formula  space group  theory  unit cell volume [Å³]  number of formula units Z
wurtzite GaN  P63mc  MS2  47.37  2